Simulation summary

compound & symmetry & method & remark & result \\
\hline
cubic ordered LiBa0.75Sr0.25F3 & Im-3m, No. 229 & r²SCAN & - & unit-cell volume 490.0 Å³; number of atoms in the cell 40; volume per atom 12.25 Å³ \\
InGaSb2 & Cm & r²SCAN & - & unit-cell volume 256.4 Å³; number of atoms in the cell 8 \\
orthorhombic YSr2S3 & Immm, No. 71 & r2SCAN+rVV10 & - & unit-cell volume (12 atoms) 294.7 Å³ \\
Sc2Y2GaN5 & R-3m & r2SCAN+rVV10 & - & unit-cell volume (hexagonal axes, 30 atoms) 365.4 Å³; volume per atom 12.18 Å³ \\
monoclinic Pt3Ir6ZrHf2 & C2/m, No. 12 & SevenNet-0 (machine-learned potential) & - & unit-cell volume (24 atoms) 382.1 Å³; volume per atom 15.92 Å³ \\
orthorhombic GaCl & Cmcm, No. 63 & r2SCAN+D3(BJ) & doubtful: it relaxed to a cell whose proportions differ from the given one's by over 8% & unit-cell volume 202.2 Å³; number of atoms in the cell 8 \\
NbNi4Ga3 & Im-3m & r²SCAN & - & unit-cell volume (Z = 2) 202.7 Å³ \\
monoclinic LiBO2 & - & r²SCAN & - & unit-cell volume (Z = 4) 148.0 Å³ \\
triclinic NpP2IO8 & P-1, No. 2 & r²SCAN & - & unit-cell volume (Z = 2) 468.2 Å³ \\
gamma-Li3AsO4 & Pnma, No. 62 & DFT-LDA & - & unit-cell volume (32 atoms) 332.3 Å³ \\
tetragonal AlPt2MgSr & I-4m2, No. 119 & r²SCAN & - & unit-cell volume (Z = 2) 205.4 Å³ \\
orthorhombic ordered Hf0.5Ti0.5O2 & P21212, No. 18 & MACE-MPA-0 (machine-learned potential) & - & unit-cell volume (12 atoms) 137.9 Å³ \\
orthorhombic MnCrB4 & Pmmm, No. 47 & GGA-PBEsol & not the ground state & unit-cell volume 44.12 Å³; number of formula units Z 1 \\
tetragonal SnThBaO & P4/nmm, No. 129 & r2SCAN+rVV10 & - & unit-cell volume (Z = 2) 227.8 Å³ \\
wurtzite AlSb & - & DFT-LDA & - & unit-cell volume 113.5 Å³; number of formula units Z 2 \\
orthorhombic CdBa2AsP & Cmc21, No. 36 & r2SCAN+rVV10 & - & unit-cell volume (Z = 4) 625.4 Å³ \\
trigonal Ho2O2S & P-3m1, No. 164 & r²SCAN & - & unit-cell volume (Z = 1) 80.25 Å³; volume per atom 16.05 Å³ \\
orthorhombic GaAl4Sb3Se3 & Pmm2, No. 25 & GGA-PBEsol & - & unit-cell volume 307.1 Å³; number of formula units Z 1; volume per atom 27.92 Å³ \\
Pb3STeSe & C2/m & HSE & - & unit-cell volume 721.6 Å³; number of formula units Z 4 \\
triclinic Au3Te6Br2Cl & P1, No. 1 & r2SCAN+D3(BJ) & - & unit-cell volume 352.1 Å³; number of atoms in the cell 12; volume per atom 29.34 Å³ \\
rhombohedral La4AsSe3 & R-3m, No. 166 & PET-OMat-S (machine-learned potential) & - & unit-cell volume (hexagonal axes) 690.1 Å³; number of formula units Z 3 \\
AgCrF5 & C2/c & r2SCAN+U & - & unit-cell volume 392.0 Å³; number of atoms in the cell 28 \\
triclinic WTiSb2O8 & P1, No. 1 & r2SCAN+rVV10 & - & unit-cell volume (12 atoms) 154.1 Å³; volume per atom 12.84 Å³ \\
monoclinic Al2SeSBr2 & Pm, No. 6 & r2SCAN+D3(BJ) & - & unit-cell volume 156.1 Å³; number of atoms in the cell 6 \\
orthorhombic Cd2CaBaSi2 & Pmm2, No. 25 & PET-MAD-S 1.6 (machine-learned potential) & - & unit-cell volume 163.6 Å³; number of formula units Z 1 \\
InGa3As3N & Pm & HSE & - & unit-cell volume (8 atoms) 165.9 Å³ \\
Sc2SnO5 & P21/c & r2SCAN+rVV10 & - & unit-cell volume (Z = 4) 359.4 Å³ \\
tetragonal Al2PtRu & P4/mmm, No. 123 & r²SCAN & - & unit-cell volume 54.72 Å³; number of atoms in the cell 4 \\
tetragonal AlZn3La & I4mm, No. 107 & WC & - & unit-cell volume 190.2 Å³; number of formula units Z 2 \\
MnP-type FeAs & Pnma, No. 62 & MACE-MPA-0 (machine-learned potential) & not the ground state & unit-cell volume (8 atoms) 105.5 Å³ \\
cubic AuNi7 & Fm-3m, No. 225 & GGA-PBEsol & - & unit-cell volume (Z = 4) 361.1 Å³ \\
tetragonal OsRu3Zr4 & I4/mmm, No. 139 & r²SCAN & - & unit-cell volume 277.9 Å³; number of atoms in the cell 16; volume per atom 17.37 Å³ \\